Computed values

r2SCAN+rVV10 predicts that InF (Pbcm) has a Pugh's ratio B/G of 2.23, a longitudinal wave speed c_L of 2.40 km/s, a transverse sound velocity of 1.27 km/s, a mean sound velocity v_m of 1.42 km/s, a Debye temperature (Θ_D) of 159 K and a minimum lattice thermal conductivity of 0.39 W m⁻¹ K⁻¹.
r2SCAN predicts that Sc₃PbC (Pm-3m, No. 221) (remark: metallic, and in good metals electrons carry most of the heat) has a Pugh's ratio B/G of 1.24, a longitudinal wave speed c_L of 5.87 km/s, a transverse sound velocity of 3.66 km/s, a mean sound velocity v_m of 4.03 km/s, a Debye temperature (Θ_D) of 451 K and a minimum lattice thermal conductivity of 1.0 W m⁻¹ K⁻¹.
r2SCAN predicts that La₂O₂(CN₂) (P-3m1, No. 164) has a Pugh's ratio B/G of 5.40, a longitudinal wave speed c_L of 5.12 km/s, a transverse sound velocity of 1.97 km/s, a mean sound velocity v_m of 2.24 km/s, a Debye temperature (Θ_D) of 261 K and a minimum lattice thermal conductivity of 0.77 W m⁻¹ K⁻¹.
r2SCAN predicts that LiBeBO₃ (P-1, No. 2) has a Pugh's ratio B/G of 1.93, a longitudinal wave speed c_L of 8.46 km/s, a transverse sound velocity of 4.69 km/s, a mean sound velocity v_m of 5.22 km/s, a Debye temperature (Θ_D) of 764 K and a minimum lattice thermal conductivity of 2.4 W m⁻¹ K⁻¹.
r2SCAN predicts that CaY₂Zn₃ (P4/mmm, No. 123) (remark: metallic, and in good metals electrons carry most of the heat) has a Pugh's ratio B/G of 1.57, a longitudinal wave speed c_L of 4.46 km/s, a transverse sound velocity of 2.62 km/s, a mean sound velocity v_m of 2.90 km/s, a Debye temperature (Θ_D) of 303 K and a minimum lattice thermal conductivity of 0.66 W m⁻¹ K⁻¹.
r2SCAN predicts that Pt7ZnBi2P2 (I4/mmm) (remark: metallic, and in good metals electrons carry most of the heat) has a Pugh's ratio B/G of 2.98, a longitudinal wave speed c_L of 3.93 km/s, a transverse sound velocity of 1.89 km/s, a mean sound velocity v_m of 2.13 km/s, a Debye temperature (Θ_D) of 239 K and a minimum lattice thermal conductivity of 0.61 W m⁻¹ K⁻¹.
r2SCAN predicts that TiPd₁₂Au₃ (P4/mmm, No. 123) (remark: metallic, and in good metals electrons carry most of the heat) has a Pugh's ratio B/G of 3.54, a longitudinal wave speed c_L of 4.37 km/s, a transverse sound velocity of 1.98 km/s, a mean sound velocity v_m of 2.23 km/s, a Debye temperature (Θ_D) of 267 K and a minimum lattice thermal conductivity of 0.75 W m⁻¹ K⁻¹.
r2SCAN+rVV10 gives SrAu2Se2 (I41/amd) a Pugh's ratio B/G of 4.19, a longitudinal wave speed c_L of 2.54 km/s, a transverse sound velocity of 1.08 km/s, a mean sound velocity v_m of 1.22 km/s, a Debye temperature (Θ_D) of 122 K and a minimum lattice thermal conductivity of 0.30 W m⁻¹ K⁻¹.
r2SCAN gives CaIr₂AlSi (P4/nmm, No. 129) (remark: metallic, and in good metals electrons carry most of the heat) a Pugh's ratio B/G of 2.45, a longitudinal wave speed c_L of 5.08 km/s, a transverse sound velocity of 2.61 km/s, a mean sound velocity v_m of 2.93 km/s, a Debye temperature (Θ_D) of 338 K and a minimum lattice thermal conductivity of 0.86 W m⁻¹ K⁻¹.
r2SCAN gives Ta₂MnFe (P4/mmm, No. 123) (remark: metallic, and in good metals electrons carry most of the heat) a Pugh's ratio B/G of 2.32, a longitudinal wave speed c_L of 5.17 km/s, a transverse sound velocity of 2.71 km/s, a mean sound velocity v_m of 3.03 km/s, a Debye temperature (Θ_D) of 372 K and a minimum lattice thermal conductivity of 1.0 W m⁻¹ K⁻¹.
r2SCAN gives PtCu₂Au₈ (C2/m, No. 12) (remark: metallic, and in good metals electrons carry most of the heat) a Pugh's ratio B/G of 6.39, a longitudinal wave speed c_L of 3.36 km/s, a transverse sound velocity of 1.21 km/s, a mean sound velocity v_m of 1.37 km/s, a Debye temperature (Θ_D) of 161 K and a minimum lattice thermal conductivity of 0.50 W m⁻¹ K⁻¹.
r2SCAN predicts that LaNi3PtB (P6/mmm) (remark: metallic, and in good metals electrons carry most of the heat) has a Pugh's ratio B/G of 2.46, a longitudinal wave speed c_L of 4.97 km/s, a transverse sound velocity of 2.55 km/s, a mean sound velocity v_m of 2.86 km/s, a Debye temperature (Θ_D) of 355 K and a minimum lattice thermal conductivity of 0.97 W m⁻¹ K⁻¹.